Within PBE, MgHfFe2Pt2 (Imm2) (+2% biaxial strain in the (001) plane) is found to have a longest Pt–X distance (X = first-shell neighbor) of 3.063 angstrom and a strain component in the direction normal to (001) of -1.971 %.